Computed values

Bi12MnO20 (C2) by r2SCAN+U => C46 -2.5 GPa
rock-salt LaS (Fm-3m) by r2SCAN+rVV10 => C11 212 GPa, C12 25.9 GPa, C44 23.4 GPa
LaPd2As2 (I4/mmm) by DFT-r2SCAN => C11 171 GPa, C12 64.2 GPa, C13 96.4 GPa, C33 157 GPa, C44 52.0 GPa, C66 28.9 GPa
Ti4N5 (I4/m) by DFT-r2SCAN => C16 -8.1 GPa